At the DFT (PBEsol) level, Ti₄C₃N in Pm-3m shows a cell volume (Z = 1) of 77.89 Å³. According to DFT (PBEsol), InGa₃Al₂As₆ in P3m1 has a cell volume (12 atoms) of 283.6 Å³ and a volume per atom of 23.63 Å³. At the HSE06 hybrid DFT level, CaAuAgGe₂ in I-4m2 shows a cell volume of 204.9 Å³ and a number of formula units Z of 2. According to r2SCAN meta-GGA, Na₃ReO₅ in P3₁21 has a cell volume of 354.2 Å³ and a number of formula units Z of 3. According to CHGNet 0.3.0 (machine-learned potential), NbWSi₄ in C2/m has a cell volume of 171.5 Å³ and a number of atoms in the cell of 12. According to DFT (PBEsol), Sn₂Cd₃S₃Se₂ in R3m has a cell volume (hexagonal axes) of 871.2 Å³ and a number of atoms in the cell of 30. According to DFT-LDA, CrCoGe in P63/mmc has a cell volume of 68.40 Å³ and a number of formula units Z of 2. According to DFT (PBEsol), Hg7Se5Te2 in R3m has a cell volume (hexagonal axes, Z = 3) of 1285 Å³. At the HSE06 hybrid DFT level, Ta2Mo3 in I4/mmm shows a cell volume of 162.9 Å³ and a number of atoms in the cell of 10. At the r2SCAN+D3(BJ)-ATM level, GaAl2Sb3 in P3m1 shows a cell volume (6 atoms) of 173.4 Å³. According to PET-OMat-S (machine-learned potential), ScAu₂Cd in Fm-3m has a cell volume of 309.4 Å³ and a number of atoms in the cell of 16. According to r2SCAN+rVV10, Eu₃Zn₂Sb₄ in C2/m has a cell volume of 496.4 Å³ and a number of atoms in the cell of 18. According to HSEsol, V2Nb2CN3 in P4mm has a cell volume of 76.37 Å³, a number of formula units Z of 1 and a volume per atom of 9.547 Å³. At the MACE-MPA-0 (machine-learned potential) level, CaPtNiGe₂ in F222 shows a cell volume of 359.0 Å³ and a number of formula units Z of 4. At the r2SCAN+rVV10 level, Hg2TeI in C2/c shows a cell volume (32 atoms) of 1115 Å³. According to PET-OMat-S (machine-learned potential), K2NiF4-type Sr₂VO₄ has a cell volume of 194.0 Å³, a number of atoms in the cell of 14 and a volume per atom of 13.85 Å³. According to PET-MAD-S 1.6 (machine-learned potential), TaGeSe₂ in P-6m2 has a cell volume of 88.84 Å³ and a number of formula units Z of 1. At the DFT (PBE) level, BiSbCr2O6 in R3 shows a cell volume (hexagonal axes, 30 atoms) of 385.6 Å³. At the r2SCAN+D4 level, lithium metathioborate in I-42d shows a cell volume of 232.9 Å³, a number of atoms in the cell of 16 and a volume per atom of 14.56 Å³. According to r2SCAN meta-GGA, Ti₂TaPd₃Si₃ in Amm2 has a cell volume of 267.4 Å³ and a number of formula units Z of 2. At the HSE06 hybrid DFT level, In₁₁VMo₁₂O₄₈ in Cmmm shows a cell volume (144 atoms) of 1701 Å³. At the r2SCAN+D3(BJ)-ATM level, NaCaTlSn in F-43m shows a cell volume (Z = 4) of 433.8 Å³. At the r2SCAN meta-GGA level, CaCo₃Ni₂ in P6/mmm shows a cell volume (6 atoms) of 82.68 Å³ and a volume per atom of 13.78 Å³. At the r2SCAN meta-GGA level, Sr₂Ag₃Zn₄In in P-4m2 shows a cell volume (Z = 1) of 221.8 Å³ and a volume per atom of 22.18 Å³. According to r2SCAN meta-GGA, Au5Ge3F in P4/nmm has a cell volume of 349.7 Å³, a number of atoms in the cell of 18 and a volume per atom of 19.43 Å³. According to r2SCAN meta-GGA, η-diiron carbide has a cell volume (Z = 2) of 56.76 Å³ and a volume per atom of 9.460 Å³. According to r2SCAN meta-GGA, B2 ScPt in Pm-3m has a cell volume of 35.48 Å³ and a number of formula units Z of 1. According to DFT (PBEsol), As₃N₅ in Imm2 has a cell volume (Z = 2) of 181.8 Å³. At the HISS+SOC level, NbMo15 in Pm-3m shows a cell volume of 247.5 Å³ and a number of formula units Z of 1. According to r2SCAN meta-GGA, FeIr₇ in Fm-3m has a cell volume of 449.0 Å³ and a number of atoms in the cell of 32. According to r2SCAN+rVV10, FeGeS₂ in P-4 has a cell volume of 1312 Å³ and a number of formula units Z of 16. At the r2SCAN meta-GGA level, Mn₆Ni₁₆As₇ in Fm-3m shows a cell volume of 1429 Å³ and a number of atoms in the cell of 116.